DFT results

- orthorhombic perovskite yttrium indate: HSE06, of the electrons alone, at long wavelengths linear birefringence 0.039, RI 2.002
- ScAsO3 in Pnma: r²SCAN, of the electrons alone, at long wavelengths linear birefringence 0.093, RI 2.215
- SrSn3S4 in No. 146: r²SCANh, of the electrons alone, at long wavelengths linear birefringence 0.101, RI 2.737